DFT results

[r2SCAN] Ti7P4 (100) surface (space group C2/m), terminated by Ti over Ti and TiP: surface energy per unit area = 2.14 J m-2
[r²SCAN+rVV10] HgZn2Be7Te10 (space group P-4m2), (201) surface (remark: may be polar): surface energy per unit area = 0.53 J m-2